{"formula": "HfCa2O4", "sg": "I4/mmm, tetragonal", "xc": "hybrid DFT (HSE06)", "conventional cell volume [Å³]": 196.9, "number of formula units Z": 2, "volume per atom [Å³]": 14.06}
{"formula": "Tb3SmCs4Se8", "sg": "R-3m, rhombohedral", "xc": "r²SCAN+rVV10", "conventional cell volume (hexagonal axes, 48 atoms) [Å³]": 1554}
{"formula": "Pt2VNb", "sg": "P4/mmm, tetragonal", "xc": "DFT (PBEsol)", "conventional cell volume (Z = 3) [Å³]": 177.3}
{"formula": "ReCrO6", "sg": "P4/mmm, tetragonal", "xc": "DFT (PBEsol)", "conventional cell volume [Å³]": 100.2, "number of atoms in the cell": 8}
{"formula": "VTiC", "sg": "I-42d, tetragonal", "xc": "MACE-MPA-0 (machine-learned potential)", "conventional cell volume (24 atoms) [Å³]": 287.2}
{"formula": "B3P2As", "sg": "Cm, monoclinic", "xc": "GFN1-xTB (tight binding)", "conventional cell volume [Å³]": 296.2, "number of formula units Z": 4, "volume per atom [Å³]": 12.34}
{"formula": "AlCo", "sg": "Pnma", "xc": "EAM (force field)", "remark": "doubtful: it relaxed to a cell whose proportions differ from the given one's by over 8%", "conventional cell volume (Z = 4) [Å³]": 107.4}
{"formula": "MnAs", "sg": "Fm-3m, cubic", "xc": "DFT (r2SCAN)", "conventional cell volume (Z = 4) [Å³]": 142.8}
{"formula": "C4H3RuO4P", "sg": "Cc", "xc": "rVV10", "conventional cell volume (Z = 4) [Å³]": 747.0}
{"formula": "Al3Ir2Ca", "sg": "P4/mmm, tetragonal", "xc": "HISS", "conventional cell volume (6 atoms) [Å³]": 97.46, "volume per atom [Å³]": 16.24}
{"formula": "CrMoO6", "sg": "P4/mmm", "xc": "DFT (PBE)", "conventional cell volume [Å³]": 104.3, "number of formula units Z": 1, "volume per atom [Å³]": 13.04}
{"formula": "BeBrF", "sg": "Cmc21", "xc": "r²SCAN+rVV10", "conventional cell volume [Å³]": 223.0, "number of formula units Z": 4}
{"formula": "MnPt3O8", "sg": "R-3m", "xc": "rVV10", "remark": "not the ground state", "conventional cell volume (hexagonal axes, 36 atoms) [Å³]": 433.3, "volume per atom [Å³]": 12.04}
{"formula": "CdNaF3", "sg": "R3c, rhombohedral", "xc": "B3PW91", "conventional cell volume (hexagonal axes) [Å³]": 445.2, "number of formula units Z": 6}
{"formula": "GePb3C3Sn", "sg": "R3m, rhombohedral", "xc": "r²SCAN+SOC", "conventional cell volume (hexagonal axes) [Å³]": 512.5, "number of atoms in the cell": 24}
{"formula": "In5Y2Ge", "sg": "Pmmm, orthorhombic", "xc": "DFT (r2SCAN)", "conventional cell volume [Å³]": 190.6, "number of formula units Z": 1}